Simulation summary

formula & symmetry & functional & result \\
\hline
tetragonal Ag2 In1 Zn1 & P4/mmm & r2SCAN & unit-cell volume (Z = 1) 71.32 Å³ \\
ScRhPtAu & Pmmm & r2SCAN & unit-cell volume 63.88 Å³; number of atoms in the cell 4 \\
tetragonal Ge1 Ir2 O6 & P4$_{2}$/mnm & r2SCAN & unit-cell volume (Z = 2) 184.5 Å³ \\
tetragonal Al2 Hf1 O6 Pb1 & I$\bar{4}$2m & SevenNet-l3i5 (machine-learned potential) & unit-cell volume (20 atoms) 209.7 Å³ \\